Simulation summary

Q: What does DFT-LDA give for ordered ScZrSe₁.₅S₁.₅ [Pm] (remark: doubtful: it includes the strain energy of another functional's geometry)?
A: The energy relative to the composition-weighted average of ScZrSe₃ and ScZrS₃ in their P-6c2 forms is 2.612 meV atom⁻¹.